Simulation summary

Formula  Symmetry  Functional  PBEsol high-frequency dielectric constant
Fe1 Mg1 O7 P2  P-1, triclinic  PBEsol, on the structure from r2SCAN+U  3.43